Computed values

* trigonal Sr2CuZnO2Se2 (P3m1, No. 156): r2SCAN mean on site force constant (Sr) 109 N/m, mean on site force constant (Cu) 98 N/m, mean on site force constant (Zn) 126 N/m, mean on site force constant (O) 140 N/m, mean on site force constant (Se) 97 N/m
* In3Al2As5 (R3m), +4.5% uniaxial strain along [0001]: MACE-MPA-0 (machine-learned potential) lowest optical phonon at the zone centre (negative if imaginary) 32.62 cm⁻¹
* tetragonal Zr5Mn4In (P4/mmm, No. 123): r2SCAN field gradient Vzz (In) -12.1 ×10²¹ V/m², field gradient's asymmetry (In) 0.00, quadrupole coupling size (In) 226 MHz, highest NQR line (In) 37.6 MHz
* A-La2O3, Ge_La-N_O pair: HSE06 (remark: the host may rearrange around Ge_La–N_O(-2)) transition level above valence band (0/-2) 3.65 eV, transition level below conduction band (0/-2) 1.66 eV
* monoclinic BaCuSn(010) surface (C2/m, No. 12), t_film = 4.4 Å: PBEsol work function 2.57 eV
* monoclinic Ba3IrO6(100) surface (C2/m, No. 12): r2SCAN surface energy 0.84 J/m²
* tetragonal K3Mg2F7 (I4/mmm, No. 139): HSE06 theoretical smallest direct gap 9.210 eV, median energy of the optical transitions 20.60 eV
* rhombohedral AlF3(10-11)/trigonal Er2O2Se(0001): r2SCAN+rVV10 work of separation 1.39 J/m², shortest distance across 1.73 Å, interface dipole 3.19 eV
* delafossite AgScO2 (R-3m): r2SCAN field gradient Vzz (O) 5.55 ×10²¹ V/m², field gradient's asymmetry (O) 0.00, quadrupole coupling size (O) 3.43 MHz, highest NQR line (O) 1.03 MHz
* rhombohedral B5P3Sb2 (R3m, No. 160), (0001)-plane biaxial strain: +3%, cell clamped out of plane: r2SCAN lowest optical phonon at the zone centre (negative if imaginary) 84.04 cm⁻¹
* CaGa3Al (I4mm): SevenNet-0 (machine-learned potential) lowest optical phonon at the zone centre (negative if imaginary) 42.82 cm⁻¹
* zircon-type ZrSiO4(110) deposited on tetragonal SnO2(101): r2SCAN+rVV10 with HSE06 band edges valence offset (film less substrate) -0.172 eV, conduction offset (film less substrate) 3.46 eV
* orthorhombic CH7ClCuN2O6 (Pnma, No. 62): r2SCAN+U+rVV10 electrons per atom (filled shells, Cu 3d) 9.3, band centre from the valence band top (filled shells, Cu 3d) -3.11 eV, electrons per atom (filled shells, C 2p) 1.9, band centre from the valence band top (filled shells, C 2p) -6.49 eV, electrons per atom (filled shells, O 2p) 4.7, band centre from the valence band top (filled shells, O 2p) -3.76 eV
* orthorhombic CsB3O5 (P212121, No. 19): r2SCAN electron Frohlich coupling 4.03, electron polaron binding 162 meV, electron polaron mass 1.4 m_e, mean longitudinal polar phonon 38 meV
* Rb2Au2SeS3 (Amm2): r2SCAN static dielectric constant 8.5
* rhombohedral Lu2ScBiO6 (R3, No. 146): MACE-MPA-0+D3(BJ) (machine-learned potential) formation energy -3.23 eV per atom
* C20H8F10O4 (P-1): r2SCAN+rVV10 shifted to the HSE06 gap onset of direct absorption at 1 per μm 3.44 eV, theoretical onset above band gap 0.19 eV, onset of direct absorption at 10 per μm 3.44 eV, direct absorption at 589 nm 0.00 per μm, efficiency of an ideal solar cell 0.5 μm thick by direct absorption 1.4 %
* tetragonal MoPt3Cu2 (P4/mmm, No. 123), (001) biaxial strain, ε = +1%: PBEsol volume 13.8 Å³ per atom
* cubic AlV2Te4 (Fd-3m, No. 227): r2SCAN+rVV10 formation energy -0.55 eV per atom
* AlGaN2(000-1) covered by VPt2: r2SCAN interface energy 2.10 J/m²
* tetragonal Pt7InBi2P2 (I4/mmm, No. 139): r2SCAN (remark: metallic, and in good metals electrons carry most of the heat) bulk over shear modulus 2.82, longitudinal sound speed 3.96 km/s, transverse sound speed 1.94 km/s, mean sound speed 2.18 km/s, Debye temperature 242 K, minimum lattice thermal conductivity 0.61 W/(m K)
* orthorhombic MgSiN2(010) deposited on tetragonal ZnP2(001): r2SCAN+rVV10 with HSE06 band edges valence offset (film less substrate) -1.03 eV, conduction offset (film less substrate) 2.43 eV
* trigonal Hg4Sn3PbS4 (P3m1, No. 156): PBEsol elastic constant C44 15.60 GPa, highest zone-centre vibration of the computed cell 216.6 cm⁻¹, Poisson's ratio (Hill average) 0.329, longitudinal speed of sound in a polycrystal 2.303 km/s, transverse speed of sound in a polycrystal 1.161 km/s, elastic Debye temperature 132.0 K
* Pm-3m SrTiO3(100) on R3m BaTiO3(11-20), fit 2: r2SCAN+rVV10 work of separation 1.80 J/m², shortest distance across 1.86 Å, interface dipole 0.317 eV